Calculated properties

La$_2$SnBr$_2$ (R$\bar{3}$m, no. 166) | rVV10 | calculated smallest direct gap: 0.369 eV
MgCdZn5Se7 (R3m) | PBEsol | calculated smallest direct gap: 1.032 eV
Ga$_8$Te$_3$Se$_5$ (P3m1, no. 156), under biaxial strain of +1.5% in the (0001) plane | rev-vdW-DF2 (remark: doubtful: the gap is so narrow that the bands may be crossed or inverted) | calculated smallest direct gap: 0.071 eV
MgCdS$_2$, slab cut parallel to the (010) plane, approximately 13 Å thick, with Sn on the outermost Mg sites | r2SCAN | calculated smallest direct gap: 1.851 eV
CsSrSbBr$_6$ (11$\bar{2}$0) surface (P312, no. 149), 11.4 Å thick | HSE12 (remark: doubtful: the cells may differ in a second way, such as a distortion that only some of them made, so their differences needn't come from the stated change) | calculated smallest direct gap: 3.665 eV
Ga$_5$P$_4$Sb (Cm, no. 8) | HLE17 | calculated smallest direct gap: 1.014 eV
LaAgOSe (P4/nmm), +2% uniaxial strain along [001] | DD-RSH-CAM+SOC | calculated smallest direct gap: 2.444 eV
ZnS (P3m1, no. 156) | GW (G₀W₀@PBE) | calculated smallest direct gap: 3.358 eV; vs expt.: ZnS (β, F-43m): band gap 3.6 eV (0 K)